Simulation summary

tetragonal Cu<sub>2</sub>ZnHfS<sub>4</sub> (I-42m, tetragonal), biaxially strained by -0.8% in the (001) plane
functional: DFT (r2SCAN)
lowest zone-center optical phonon frequency (negative if imaginary): 66.10 1/cm
average high-frequency dielectric constant: 7.508
static refractive index n(0) averaged over directions: 2.740

Sc2InAlN4 (P3m1), on the lattice of Sc2GaAlN4
functional: hybrid DFT (HSE06)
lowest zone-center optical phonon frequency (negative if imaginary): 80.69 1/cm